[rev-vdW-DF2] Po2Bi2S, isolated sheet, bilayer, 180° twist, Po on top of Po: electron affinity = 4.58 eV
[r2SCAN meta-GGA] RhZn2Ge2 (C2/m): width of hyperbolic range = 0.00 eV, mean interband ε2 from 800 to 2500 nm = 43
[r2SCAN meta-GGA] Pt4CuZn3 (I4/mmm): elastic constant (C11) = 279 GPa, elastic constant (C12) = 161 GPa, elastic constant (C13) = 179 GPa, elastic constant (C33) = 219 GPa, elastic constant (C44) = 90.2 GPa, elastic constant (C66) = 103 GPa
[r2SCAN meta-GGA] ZrGe2O6 (C2/c): shear modulus = 46 GPa, Young's modulus = 117 GPa
[r²SCAN+rVV10] La3AlO (Cmcm): mean Bader charge (La) = 1.00 e, mean Bader charge (Al) = -1.55 e, mean Bader charge (O) = -1.45 e
[DFT (PBEsol)] La4AgPdSn8 (Cm): volume = 26.6 Å³ per atom
[HSE06 hybrid DFT] PtWO4 (Cmcm), spin-unpolarized: volume = 17.1 Å³ per atom
[HSE06 hybrid DFT] CoSnTeO6 (P-31c): calculated least direct gap = 3.20 eV, calculated band gap with spin-orbit coupling = 3.09 eV